- PuSi2 [P6/mmm]: r2SCAN unit cell volume (3 atoms) 56.34 Å³
- orthorhombic Ta₂TiGe (tantalum titanium germanide) [Cmcm]: PBEsol unit cell volume 260.3 Å³, number of atoms in the cell 16
- orthorhombic Cu₂SbTe [Amm2]: r2SCAN unit cell volume 169.8 Å³, number of formula units Z 2
- indium mononitride: MACE-MPA-0 (machine-learned potential) unit cell volume (Z = 2) 64.68 Å³
- rutile ruthenia: r2SCAN+rVV10 unit cell volume 62.46 Å³, number of formula units Z 2
- WRh6Pt2Zn [P2/m]: r2SCAN unit cell volume 142.2 Å³, number of atoms in the cell 10
- Ra2NiBr6 [P21/c]: r2SCAN+U+rVV10 unit cell volume (Z = 2) 551.7 Å³
- monoclinic CdHgS₂ (cadmium mercury sulfide) [Cm]: N12 unit cell volume 404.1 Å³, number of formula units Z 4, volume per atom 25.26 Å³
- cuprite-type disilver oxide [Pn-3m]: WC unit cell volume 106.0 Å³, number of atoms in the cell 6
- TiAl [C2/m]: PBEsol unit cell volume 127.0 Å³, number of formula units Z 4
- rhombohedral PtSn₂Se₆ (platinum tin selenide) [R-3]: rVV10 unit cell volume (hexagonal axes) 683.0 Å³, number of formula units Z 3
- rhombohedral Ni₆Nb₂Mo₂O₁₇ (nickel niobium molybdenum oxide) [R32]: r2SCAN+U+rVV10 unit cell volume (hexagonal axes, 81 atoms) 946.1 Å³
- orthorhombic Mg₂WSe₄ (magnesium tungsten selenide) [Pmc2₁]: r2SCAN+rVV10 unit cell volume (42 atoms) 913.5 Å³
- Ca3Hf2Ge [Fd-3m]: r2SCAN unit cell volume (Z = 16) 2755 Å³, volume per atom 28.70 Å³
- NaCl-type sodium bromide: PBE unit cell volume 219.7 Å³, number of atoms in the cell 8
- orthorhombic Mo-Rh-Cu compound Mo₂RhCu₅ [Amm2]: PET-OMat-S (machine-learned potential) unit cell volume (16 atoms) 211.6 Å³
- tetragonal Hf₃WCN₃ [P4mm]: PET-OMAD-S (machine-learned potential) unit cell volume 89.75 Å³, number of formula units Z 1
- cubic Zr-Ag-Pd-Sn compound Zr₄Ag₃Pd₅Sn₄ [P-43m]: HSE06 unit cell volume 294.5 Å³, number of atoms in the cell 16, volume per atom 18.40 Å³
- orthorhombic Nb-V-Ni compound Nb₂VNi [Ama2]: HSE06 unit cell volume (Z = 4) 238.5 Å³
- monoclinic In₈Ge₃ (indium germanide) [C2/m]: PBEsol unit cell volume 518.2 Å³, number of formula units Z 2
- orthorhombic Sn₂H₆Cl₅SeTa [Cmc2₁]: PET-MAD-S 1.6+D3(BJ) (machine-learned potential) unit cell volume 1301 Å³, number of atoms in the cell 60, volume per atom 21.69 Å³
- rhombohedral rubidium disilicate [R-3]: r2SCAN unit cell volume (hexagonal axes, 108 atoms) 1930 Å³, volume per atom 17.87 Å³
- cubic Al-Co compound AlCo₂ [Fd-3m]: PBEsol unit cell volume (24 atoms) 280.4 Å³, volume per atom 11.68 Å³
- Ta4WRe [P4/mmm]: LDA unit cell volume (Z = 1) 97.70 Å³, volume per atom 16.28 Å³